{"formula": "Ti18Mn3BaO38", "sg": "P-1, triclinic", "xc": "r²SCAN+U", "cell volume V [Å³]": 660.0, "number of formula units Z": 1}
{"formula": "Co2WGe2", "sg": "Fmmm", "xc": "hybrid DFT (HSE06)", "cell volume V [Å³]": 261.7, "number of atoms in the cell": 20}
{"formula": "CoMo4Ti", "sg": "C2/m, monoclinic", "xc": "DFT (PBEsol)", "cell volume V [Å³]": 174.7, "number of atoms in the cell": 12}
{"formula": "claudetite (As2O3)", "xc": "r²SCAN+rVV10", "cell volume V [Å³]": 305.6, "number of formula units Z": 4, "volume per atom [Å³]": 15.28}